Calculated properties

Q: What does r2SCAN+rVV10 give for C₂₆H₂₀CoN₁₀S₂ in C2/m, No. 12?
A: The volume is 10.2 Å³ per atom.

Q: What does HSE06 hybrid DFT give for a Na-for-Ga substitution in beta-gallium sesquioxide (Wyckoff position 4i (0.34, 0, 0.19))?
A: The emission width at 300 K (electron capture at charge -1) is 0.68 eV.

Q: What does r2SCAN meta-GGA give for nickel monogermanide in P6/mmm, No. 191?
A: The mean Bader basin volume (Ni) is 11.2 Å³ and the mean Bader basin volume (Ge) is 16.6 Å³.

Task: estimate the MACE-MPA-0 (machine-learned potential) result for TaNbCr₃Co in P2/c, No. 13 (superlattice with 2/2 periodicity).
Answer: formation energy -0.10 eV per atom

Task: estimate the DFT (PBEsol) result for silicon(IV) oxide in R32, No. 155 (at p = 5 GPa).
Answer: lowest optical phonon at the zone centre (negative if imaginary) -81.51 cm⁻¹

Task: estimate the r2SCAN meta-GGA result for germanium(IV) oxide in R32, No. 155.
Answer: nearest neighbours (Ge–O) 1.73 Å

Task: estimate the HISS result for CaIn4Zn2 in I4/mmm.
Answer: computed band gap 0.00 eV

Task: estimate the r2SCAN with HSE06 band edges result for a Be self-interstitial in beryllium monosulfide in R3m, No. 160 (under the most favorable growth conditions for the defect) (remark: further charges may be stable).
Answer: formation energy with Fermi level in mid gap 2.31 eV

Task: estimate the DFT (PBEsol) result for CuZnHgBSe₄ in I4̄, No. 82.
Answer: formation energy -0.27 eV per atom

Q: What does r2SCAN+rVV10 give for sodium hexahydroxogermanate(IV) in R3̄, No. 148?
A: The mean electron effective mass is 0.42 electron masses.

Q: What does r2SCAN meta-GGA give for NiAu₅Zn₄ in P4/mmm, No. 123?
A: The mean Bader basin volume (Ni) is 10.9 Å³, the mean Bader basin volume (Au) is 19.4 Å³ and the mean Bader basin volume (Zn) is 11.2 Å³.

Task: estimate the r2SCAN meta-GGA result for YCuGa in P6̄m2, No. 187.
Answer: mean Bader charge (Y) 1.68 e, mean Bader charge (Cu) -0.82 e and mean Bader charge (Ga) -0.87 e

Task: estimate the r2SCAN meta-GGA result for Sr2AgAu4Al3 in P-4m2.
Answer: shear modulus 16.8 GPa, Young's modulus 47.0 GPa, Poisson ratio 0.40, density 8.78 g/cm³, hydrostatic bulk modulus 77.0 GPa and universal anisotropy index 1.0

Q: What does r2SCAN with HSE06 band edges give for an O self-interstitial in majindeite (Mg₂Mo₃O₈) (remark: further charges may be stable)?
A: The zero phonon line (hole capture at charge -1) is 1.18 eV, the relaxation energy (hole capture at charge -1) is 0.48 eV, the mean phonon energy (hole capture at charge -1) is 59 meV, the lower bound on the Huang Rhys factor (hole capture at charge -1) is 8.1, the classical barrier to nonradiative capture (hole capture at charge -1) is 0.26 eV and the emission peak if radiative (hole capture at charge -1) is 0.70 eV.

Q: What does r2SCAN meta-GGA give for the (0001) surface plane of Hf₅Si₃N in P6₃/mcm, No. 193 (outermost layer Hf₂N, subsurface Hf₃Si₃)?
A: The work function is 2.76 eV.

Task: estimate the r2SCAN meta-GGA result for LaNpO2Cl2 in P4mm.
Answer: energy above hull 33 meV/atom, cohesive energy 6.07 eV/atom, density 6.96 g/cm³ and formation energy with spin-orbit coupling -3.264 eV/atom

Task: estimate the r2SCAN shifted to the HSE06 gap result for lanthanum sesquioxide in R3̄, No. 148.
Answer: refractive index at long wavelengths 1.94, electronic permittivity 3.78, refractive index at 589 nm 1.98, birefringence at long wavelengths 0.055, birefringence at 589 nm 0.058 and Abbe number 35
Experimentally, La2O3 (P-3m1) has an electronic permittivity of 4 (refractive index squared). Experimentally, La2O3 (phase not stated) has a refractive index of 1.88 (at 525 nm, approximate, for 500-550 nm).

Q: What does r2SCAN+rVV10 give for non-crystalline Ge₃₄Sb₁₅Te₅₁ (remark: a learned potential made the glass)?
A: The density is 5.65 g/cm³.

Q: What does r2SCAN meta-GGA give for GdP5 in P21/m?
A: The Curie Weiss temperature is -8.0 K.

Task: estimate the vdW-DF3-opt1 result for Zr₂MoMg in P4/mmm, No. 123 (remark: doubtful: it includes the strain energy of another functional's geometry).
Answer: formation energy -0.01 eV per atom

Task: estimate the r2SCAN meta-GGA result for SrAuAs in P6̄m2, No. 187.
Answer: volume 25.0 Å³ per atom

Task: estimate the r2SCAN+rVV10 result for HfTeS in P3m1, No. 156.
Answer: plasma frequency 0.31 eV, rms Fermi velocity 2.17 ×10⁵ m/s, lowest plasma frequency 0.11 eV, highest plasma frequency 0.37 eV and resistivity times mean free path along best axis 921 ×10⁻¹⁶ Ω m²

Q: What does r2SCAN meta-GGA give for Li₄Sr₃Si₂N₆ in C2/m, No. 12 (at T = 300 K)?
A: The cubic forces at classical thermal displacements percent of harmonic is 16, the four phonon percent of heat carrying phonons scattering is 10 and the tunnelling percent of conductivity is 13.

Task: estimate the TM result for a Cd-for-Al substitution in AuAl in Cmcm, No. 63 (1 out of 12).
Answer: density of states within about 0.4 eV of the Fermi level 0.272 states/eV per atom